DFT results

crystal & space group & system & observed & theory & remark & result \\
\hline
Ti$_2$S & P6$_3$/mmc & - & - & GGA-PBEsol & - & lowest zone-center optical phonon frequency (negative if imaginary) 111.0 cm^-1 \\
LaScSb & I4/mmm & - & - & GGA-PBEsol & - & formation energy -0.91 eV atom⁻¹ \\
Zn$_3$Os gate on a-SiO$_2$ & - & - & - & r2SCAN with HSE06 band edges & a learned potential made the glass; doubtful & p-SBH 5.384 eV \\
NbTa$_4$B$_6$ & Cmmm & - & - & r²SCAN & - & elastic constant C$_{11}$ 590 GPa; elastic constant C$_{12}$ 137 GPa; elastic constant C$_{13}$ 189 GPa; elastic constant C$_{22}$ 610 GPa; elastic constant C$_{23}$ 170 GPa; elastic constant C$_{33}$ 519 GPa \\
Ta$_2$OTe$_4$Br$_{10}$ & P$\bar{1}$ & - & - & r2SCAN+rVV10 & - & elastic constant C$_{45}$ 0.1 GPa; elastic constant C$_{46}$ 1.1 GPa; elastic constant C$_{56}$ -2.0 GPa \\
VRaRbS$_4$ & P2$_1$/m & - & - & r2SCAN with spin–orbit coupling & - & valence-band spin splitting 0.00 meV; linear spin-splitting coefficient for holes 0.00 eV Å; spin-orbit-induced spin splitting in the conduction band 0.00 meV; conduction-band spin-splitting coefficient α 0.00 eV Å \\
Lu$_2$O$_3$ (lutetia) & R$\bar{3}$c & - & Lu2O3 (Mn2O3 type, Ia-3): bulk modulus 139.74 GPa (polycrystal, 293 K, adiabatic, 96% dense, resonance) & r²SCAN & - & compression modulus 165 GPa \\
AgCdVO4 & Pnma & - & - & r2SCAN with spin–orbit coupling & - & valence-band spin splitting 0.00 meV; linear spin-splitting coefficient for holes 0.00 eV Å; spin-orbit-induced spin splitting in the conduction band 0.00 meV; conduction-band spin-splitting coefficient α 0.00 eV Å \\
TiBaCs$_2$Se$_5$ & P2$_1$ & - & - & PBE0 & - & E$_g$ (PBE0) 1.96 eV \\
In$_2$Mg$_3$K & Immm & - & - & r²SCAN & - & ρλ along the worst axis 28.2 ×10⁻¹⁶ Ω m² \\
AlFe$_{16}$Ti$_8$Si$_7$ & Fm$\bar{3}$m & - & - & r²SCAN & - & volume 11.3 Å^3/atom \\
Rb2Pd(NO2)2Cl2 & Cmce & - & - & r2SCAN shifted to the HSE06 gap & - & index of refraction for a-polarized light (589 nm) 1.89; refractive index along the b axis at 589 nm 1.94; n$_c$(589 nm) 1.93 \\
Zn$_4$PdSc & F$\bar{4}$3m & - & - & r²SCAN & - & volume-specific absorption cross-section σ$_{abs}$/V of a small sphere in H₂O (400–700 nm) 14 μm²/μm³; volume-specific absorption cross-section σ$_{abs}$/V of a small sphere in H₂O (700–1350 nm) 2.8 μm²/μm³ \\
ordered Cd$_{0.75}$Zn$_{0.25}$S & Pmm2 & - & - & HSE & - & formation energy -0.82 eV atom⁻¹ \\
IrAgK$_2$Br$_6$ & R$\bar{3}$ & - & - & r2SCAN+rVV10 & - & mean Bader effective charge Q$_B$ of K 0.86 e; mean Bader effective charge Q$_B$ of Ag 0.57 e; mean Bader effective charge Q$_B$ of Ir 0.68 e; mean Bader effective charge Q$_B$ of Br -0.49 e \\
chalcopyrite ZnGeAs2 & I-42d & - & - & r²SCAN & - & mean Bader effective charge Q$_B$ of Zn 0.57 e; mean Bader effective charge Q$_B$ of Ge 0.53 e; mean Bader effective charge Q$_B$ of As -0.55 e \\
RhScSr$_3$O$_6$ & R$\bar{3}$c & - & - & r²SCAN & - & α$_V$/3 at 300 K 10.9 ×10⁻⁶ K⁻¹; average linear thermal expansion coefficient between 300 and 1000 K 12.2 ×10⁻⁶ K⁻¹; α$_L$ (full QHA, 300 K) 11.5 ×10⁻⁶ K⁻¹; Gruneisen constant at 300 K 1.59; (∂P/∂T)_V at 300 K 3.9 MPa/K; relative volume increase due to zero-point motion 0.73 % of volume \\
OsRb$_2$Br$_4$Cl$_2$ & C2/m & - & - & r2SCAN+rVV10 shifted to the HSE06 gap & - & computed onset–gap separation (E$_{onset}$ − E$_{gap}$) 0.49 eV; direct optical absorption onset E$_{onset}$ at 10 μm⁻¹ 2.66 eV; direct optical absorption coefficient α at λ = 589 nm 3.7 per μm; limiting efficiency of a 0.5-micrometre-thick solar cell based on the direct absorption spectrum 16.4 % \\
Al$_3$Ga$_2$InAs$_6$ & Pmm2 & - & - & MS-PBEl & - & computed direct gap E$_g$,dir 0.938 eV \\
LaTaO$_4$ (lanthanum tantalate) & P2$_1$/c & temperature: 300 & - & r²SCAN & - & maximum directional lattice thermal conductivity at 300 K from the Boltzmann transport equation with r2SCAN 1.70 W m⁻¹ K⁻¹; isotope-pure κ$_{ph}$ at T = 300 K, averaged over directions (BTE, r2SCAN) 1.50 W m⁻¹ K⁻¹; Γ$_{4ph}$/Γ$_{total}$ of heat-carrying phonons at 300 K (r2SCAN, BTE) 10.3 %; phonon mean free path at 50% cumulative lattice thermal conductivity at 300 K (BTE, r2SCAN) 8.8 nm; lattice contribution to the thermal conductivity along a at 300 K (Boltzmann transport, r2SCAN functional) 1.35 W m⁻¹ K⁻¹; κ$_{ph}$(300 K) parallel to b from the Peierls–Boltzmann equation at the r²SCAN level 1.70 W m⁻¹ K⁻¹ \\
CoPtIrO6 & P-31c & at 600 K & - & r2SCAN+U & - & median mean free path of heat-carrying phonons 14 nm; thermal-conductivity-weighted median phonon group velocity 2.4 km/s; median lifetime of heat-carrying phonons 5.3 ps \\
LaTa2N4 & Cmcm & - & - & r²SCAN & - & R at λ = 450 nm 33 %; R at λ = 550 nm 32 %; R at λ = 633 nm 31 %; R at λ = 650 nm 30 % \\
Y$_2$CeRb$_3$Te$_6$ & C2/m & - & - & r2SCAN+rVV10 & - & convex hull distance ΔE$_{hull}$ 2 meV per atom; cohesive energy 4.20 eV atom⁻¹; ρ 4.91 g/cm^3; E$_{form}$ (SOC) -1.651 eV atom⁻¹ \\
AuNa$_2$KO$_2$ & Pnnm & - & - & r²SCAN & - & specific heat at constant volume at 298 K 0.421 kJ/(kg K) \\
SnS2 & Fd-3m, no. 227 & tin-site neodymium, in the growth that favours it most & - & r2SCAN with HSE06 band edges & further charges may be stable & E$_{form}$ at the VBM (q = +1) 1.85 eV; E$_{form}$ at the VBM (q = -1) 2.86 eV \\
Sc$_2$BaSi$_3$O$_{10}$ & P2$_1$/m & - & - & r²SCAN & - & mean Ba on-site force constant 103 N/m; mean Sc on-site force constant 251 N/m; mean Si on-site force constant 738 N/m; mean O on-site force constant 309 N/m \\
UCa$_2$Na$_3$O$_6$ & C2/m & - & - & r2SCAN+U & - & volume 13.8 Å^3/atom \\
SnPbSSe & P2/m & - & - & r2SCAN+rVV10 & - & formation energy -0.57 eV atom⁻¹ \\
PuB$_2$H$_8$ & R$\bar{3}$m & - & - & r²SCAN & - & Pu 6d contribution to N(E$_F$) in states per eV per Pu atom 0.026; Pu 5f contribution to N(E$_F$) in states per eV per Pu atom 0.16; B 2p contribution to N(E$_F$) in states per eV per B atom 0.008; H 1s contribution to N(E$_F$) in states per eV per H atom 0.001 \\
ordered Hf$_{0.5}$Zr$_{0.5}$O$_2$ (10$\bar{1}$) & P2$_1$ & terminated by 2 O over O, from the bulk band edges & - & r²SCAN & - & surface electron affinity (EA) 1.65 eV \\
CuNi$_3$Y$_2$ & P6$_3$/mmc & - & - & r²SCAN & - & ħω_p 3.24 eV; Fermi-surface rms average of v$_F$ 3.69 ×10⁵ m/s; resistivity–mean free path product (ρλ) 18.2 ×10⁻¹⁶ Ω m²; min. plasma freq. 2.82 eV; largest intraband plasma frequency 3.96 eV; ρλ along the most favorable axis 12.4 ×10⁻¹⁶ Ω m² \\
GaAlS3 & Pnma & (001) surface & - & r2SCAN+rVV10 & - & surface ionization potential 6.52 eV \\